First-principles data

compound & symmetry & functional & remark & result \\
\hline
TaBa3P3O & No. 62 & r2SCAN+rVV10 & - & bulk modulus B0 46 GPa \\
LiGa(100)/PbBr2(100) stack & - & r2SCAN+rVV10 & this method failed a lab check: work of separation & work of separation 0.71 J/m2 \\